First-principles data

r2SCAN+U+rVV10 gives monoclinic EuMnI4 [P2/m] an absolute local spin moment on Eu including SOC of 6.89 Bohr magnetons and an absolute local spin moment on Mn including SOC of 4.65 Bohr magnetons.

r²SCAN predicts that cubic LiBa2OsO6 [Fm-3m] has an absolute local spin moment on Os including SOC of 0.40 Bohr magnetons and a total ms (with SOC) of 0.91 μB per formula unit.